DFT results

| Compound | Space group | Method | Result |
|---|---|---|---|
| P₂O₂Se | No. 139 | MS0 | volume of the conventional unit cell (Z = 2) 125.6 Å³; volume per atom 12.56 Å³ |
| ClO₂F | No. 8 | r2SCAN+rVV10 | volume of the conventional unit cell (Z = 2) 127.0 Å³ |
| RuCr₇Nd₈O₂₄ | No. 2 | r2SCAN+U | unit-cell volume 466.4 Å³; number of atoms in the cell 40 |
| Ga₃P₂As | No. 12 | PBEsol | unit cell volume (Z = 4) 505.9 Å³; volume per atom 21.08 Å³ |
| Cu₃Ca₂Si | No. 166 | r²SCAN | volume of the conventional unit cell (hexagonal axes, 18 atoms) 305.2 Å³ |
| Al₃CuNi | No. 156 | EAM (force field) | conventional cell volume (Z = 1) 79.30 Å³ |
| TiTa₂HfSi₂ | No. 26 | BEEF-vdW | unit-cell volume 198.7 Å³; number of formula units Z 2 |
| SrSc3S4 | R-3m | r²SCAN | unit cell volume (hexagonal axes, 24 atoms) 470.9 Å³; volume per atom 19.62 Å³ |
| Ta3Nb3HgSn | R3 | SevenNet-l3i5 (machine-learned potential) | cell volume V (hexagonal axes) 453.4 Å³; number of formula units Z 3; volume per atom 18.89 Å³ |
| Pd₄AgHg₄ | No. 139 | MACE-MPA-0 (machine-learned potential) | cell volume 331.2 Å³; number of formula units Z 2; volume per atom 18.40 Å³ |
| Bi₂Pt₂ScY | No. 115 | PBEsol | volume of the unit cell (Z = 1) 140.6 Å³ |
| La₂SrLiAsS₃ | No. 31 | r²SCAN | volume of the conventional unit cell (Z = 2) 428.5 Å³ |
| Sn₃GeSi₃ | No. 8 | GFN1-xTB (tight binding) | cell volume (Z = 4) 743.9 Å³ |
| GaIn₃Sb₄ | No. 215 | PET-OMat-S (machine-learned potential) | conventional cell volume 279.0 Å³; number of formula units Z 1 |
| GaV₂C | No. 166 | PBEsol | volume of the unit cell (hexagonal axes) 140.7 Å³; number of formula units Z 3; volume per atom 11.72 Å³ |
| CaC2 | P42/mnm | r²SCAN | unit-cell volume (Z = 2) 103.2 Å³ |